DFT results

Within r²SCAN + spin-orbit coupling, orthorhombic Y3AlC3 (Pmma) (remark: The undoped crystal's own electrons and holes change the coefficient by 10 μV/K or more up to 10²¹ per cm³ at 300 K, up to 10²¹ at 600 K and up to 10²¹ at 900 K, and the second set's often at heavier doping and lower temperature too. Those values, of which some even have their sign reversed, hang on the overlap, and on giving electrons and holes the same relaxation time. r2SCAN can close a real gap. HSE06 gives these bands no gap) is found to have a σ/τ at zero doping and T = 300 K of 220 ×10¹⁸ per Ω m s, a σ/τ at zero doping and T = 600 K of 220 ×10¹⁸ per Ω m s and a σ/τ at zero doping and T = 900 K of 210 ×10¹⁸ per Ω m s.
melt-quenched amorphous Al0.67Si0.27Zr0.06O1.665 was studied in r²SCAN+rVV10 (remark: a learned potential made the glass; this method failed its lab check; its conductivities tend to be low), where its diffuson thermal conductivity (Allen-Feldman) at room temperature equals 1.18 W/m·K and its thermal diffusivity α at room temperature equals 0.522 mm²/s.
Within r²SCAN+rVV10 shifted to the HSE06 gap, orthorhombic CsDyZnS3 (Cmcm) is found to have a refractive index n (λ → ∞) of 2.17, a high-frequency dielectric constant of 4.70, a 589 nm refractive index of 2.25, a long-wavelength birefringence of 0.098, a 589 nm birefringence of 0.117 and an Abbe number (ν_d) of 18.
orthorhombic Fe14CoSi (Cmmm) was studied in r²SCAN, where its C44 equals 46.0 GPa, its C55 equals 109 GPa and its C66 equals 118 GPa.